Crystal; Space group; Theory; Direct absorption onset at α = 1 μm⁻¹ [eV]; Calculated onset–gap separation (E_onset − E_gap) [eV]; Direct absorption onset at α = 10 μm⁻¹ [eV]; Direct-transition absorption coefficient α(589 nm) [per μm]; Theoretical maximum power conversion efficiency of a 0.5 μm thick solar cell from direct absorption [%]
C₁₅H₁₂N₆OPbS₂; P1̄; r²SCAN+rVV10 shifted to the HSE06 gap; 3.28; 0.06; 3.94; 0.00; 2.3
La₃CoAl₂O₉; P3̄m1; r²SCAN+U shifted to the HSE06 gap; 4.52; 0.13; 5.04; 0.00; 0.0